Calculated properties

Hg2(CN2)Cl2 [No. 14]
functional: r2SCAN
chlorine 3p occupation number per atom: 5.7
centre of gravity of the occupied Cl 3p states with respect to the top of the valence band: -1.85 eV

Rb4K3AgF8 [No. 166]
functional: r2SCAN
fluorine 2p occupation number per atom: 5.8
centre of gravity of the occupied F 2p states with respect to the top of the valence band: -2.07 eV

Ba3Ag4Ge4 [No. 71]
functional: r2SCAN
germanium 4p occupation number per atom: 3.5
occupied Ge 4p band center relative to the Fermi level: -2.02 eV

Ga2SBr2 [No. 11]
functional: r2SCAN+rVV10
gallium 4s occupation number per atom: 1.1
centre of gravity of the occupied Ga 4s states with respect to the top of the valence band: -6.10 eV
gallium 4p occupation number per atom: 1.7
sulfur 3p occupation number per atom: 4.6
centre of gravity of the occupied S 3p states with respect to the top of the valence band: -1.82 eV
bromine 4p occupation number per atom: 5.2

CaY4Rh5 [No. 123]
functional: r2SCAN
yttrium 4d occupation number per atom: 2.0
occupied Y 4d band center relative to the Fermi level: -2.44 eV
rhodium 4d occupation number per atom: 8.5
occupied Rh 4d band center relative to the Fermi level: -2.24 eV

In2SnTe4 [I-4]
functional: r2SCAN+rVV10
indium 5s occupation number per atom: 1.1
centre of gravity of the occupied In 5s states with respect to the top of the valence band: -6.05 eV
indium 5p occupation number per atom: 1.8
tin 5s occupation number per atom: 1.9
centre of gravity of the occupied Sn 5s states with respect to the top of the valence band: -6.15 eV
tin 5p occupation number per atom: 1.8

Ca2(OH)2BrCl [No. 156]
functional: r2SCAN
oxygen 2p occupation number per atom: 5.2
centre of gravity of the occupied O 2p states with respect to the top of the valence band: -2.44 eV
hydrogen 1s occupation number per atom: 0.3
centre of gravity of the occupied H 1s states with respect to the top of the valence band: -5.10 eV
bromine 4p occupation number per atom: 5.7
centre of gravity of the occupied Br 4p states with respect to the top of the valence band: -1.19 eV

Sc2PtP [Amm2]
functional: r2SCAN
scandium 3d occupation number per atom: 1.8
occupied Sc 3d band center relative to the Fermi level: -2.89 eV
platinum 5d occupation number per atom: 8.9
occupied Pt 5d band center relative to the Fermi level: -4.13 eV
phosphorus 3p occupation number per atom: 4.1
occupied P 3p band center relative to the Fermi level: -3.99 eV

MnFe2Ge3 [No. 65]
functional: r2SCAN
germanium 4p occupation number per atom: 2.9
occupied Ge 4p band center relative to the Fermi level: -3.98 eV

C16H28N2O16S2 [No. 2]
functional: r2SCAN+rVV10
nitrogen 2p occupation number per atom: 3.9
centre of gravity of the occupied N 2p states with respect to the top of the valence band: -7.49 eV
sulfur 3p occupation number per atom: 1.5
centre of gravity of the occupied S 3p states with respect to the top of the valence band: -6.99 eV

Ba2SbAt [No. 166]
functional: r2SCAN+rVV10
astatine 6p occupation number per atom: 5.7
centre of gravity of the occupied At 6p states with respect to the top of the valence band: -3.32 eV

PtIn [C2/m]
functional: r2SCAN
platinum 5d occupation number per atom: 9.1
occupied Pt 5d band center relative to the Fermi level: -3.40 eV
indium 5s occupation number per atom: 1.1
occupied In 5s band center relative to the Fermi level: -6.38 eV
indium 5p occupation number per atom: 2.0
occupied In 5p band center relative to the Fermi level: -4.10 eV